| compound | symmetry | system | method | defect formation energy at the valence band maximum (q = +1) [eV] | defect formation energy at the valence band maximum (q = -3) [eV] |
|---|---|---|---|---|---|
| monoclinic BiGaIr2S6 (bismuth gallium iridium sulfide) | P2_1/m | vacancy on the iridium sublattice, site 2e, (x, y, z) = (0.25, 0.25, 0.75), μ limit with the lowest defect E_form | r²SCAN with HSE06 band edges | 2.29 | 3.54 |